Q: What does HSE06 give for Mg6FeS6O2 (I4/mmm, no. 139) (remark: another spin order may be lower)?
A: The total magnetic moment is 2.00 μB per formula unit.

Q: What does HSE06 give for NiVO2 (R-3m)?
A: The total magnetic moment is 0.00 μB per formula unit.